PET-MAD-S 1.6 (machine-learned potential) gives Hg<sub>6</sub>Zn<sub>5</sub>CdSe<sub>4</sub>Te<sub>8</sub> in Fmm2, no. 42 a unit cell volume (Z = 4) of 2907 Å³.
r²SCAN+rVV10 predicts that GeIr<sub>2</sub>O<sub>7</sub> in P2<sub>1</sub>/c, no. 14 has a unit cell volume of 416.8 Å³ and a number of atoms in the cell of 40.
PBE+D3(BJ) gives wurtzite AlSb a unit cell volume (4 atoms) of 117.0 Å³ and a volume per atom of 29.25 Å³.
r²SCAN gives chalcopyrite CuAlS<sub>2</sub> in I-42d, no. 122 a unit cell volume of 293.1 Å³ and a number of atoms in the cell of 16.
r²SCAN predicts that Sr6SnPbNF in F-43m has a unit cell volume of 1145 Å³, a number of formula units Z of 4 and a volume per atom of 28.62 Å³.
r²SCAN+rVV10 predicts that TlVO<sub>3</sub> in Pbcm, no. 57 has a unit cell volume of 322.4 Å³ and a number of atoms in the cell of 20.
PBEsol predicts that L12 CoPt<sub>3</sub> has a unit cell volume (Z = 1) of 56.10 Å³.
r²SCAN+rVV10 gives MgO in R3m, no. 160 a unit cell volume (hexagonal axes) of 283.1 Å³ and a number of atoms in the cell of 24.
PBEsol predicts that B<sub>2</sub>AsN in P-4m2, no. 115 has a unit cell volume (4 atoms) of 37.68 Å³ and a volume per atom of 9.419 Å³.
PBEsol gives NdMo6Se8 in R-3 a unit cell volume (hexagonal axes) of 900.5 Å³ and a number of formula units Z of 3.
rev-vdW-DF2 predicts that InGaAlTe<sub>3</sub> in Cm, no. 8 has a unit cell volume of 780.1 Å³ and a number of atoms in the cell of 24.
r²SCAN gives GdZr6NbO16 in P1 a unit cell volume (Z = 1) of 286.8 Å³.
r²SCAN predicts that antiperovskite Mn<sub>3</sub>RhN has a unit cell volume of 60.55 Å³ and a number of formula units Z of 1.
PBEsol predicts that La<sub>2</sub>TiO<sub>5</sub> in Cmcm, no. 63 has a unit cell volume of 517.4 Å³ and a number of atoms in the cell of 32.
SG4 gives Zr<sub>3</sub>N in R-3c, no. 167 a unit cell volume (hexagonal axes, 24 atoms) of 425.0 Å³.
HSE06+D3 predicts that Ru2OCl6 in C2/m has a unit cell volume (18 atoms) of 374.9 Å³.
r²SCAN gives LaHgHfSb3 in P21/m a unit cell volume (12 atoms) of 331.9 Å³ and a volume per atom of 27.66 Å³.
r²SCAN+rVV10 predicts that LaAsTe in Pnma, no. 62 has a unit cell volume (12 atoms) of 341.5 Å³.
PBE predicts that UPtIn in P63/mmc has a unit cell volume (Z = 2) of 124.2 Å³.
LDA predicts that RuCu3 in P-6m2 has a unit cell volume (Z = 1) of 46.82 Å³ and a volume per atom of 11.70 Å³.
WC gives LaTaN<sub>2</sub>O in Pmc2<sub>1</sub>, no. 26 a unit cell volume (Z = 2) of 131.4 Å³.
optB88-vdW predicts that LaPdCu<sub>2</sub> in R3m, no. 160 has a unit cell volume (hexagonal axes) of 234.9 Å³, a number of formula units Z of 3 and a volume per atom of 19.58 Å³.
SevenNet-0 (machine-learned potential) predicts that γ-Y2Si2O7 in P21/c has a unit cell volume (22 atoms) of 292.5 Å³ and a volume per atom of 13.30 Å³.
r²SCAN gives B4P2AsSb in Cm a unit cell volume (16 atoms) of 217.8 Å³.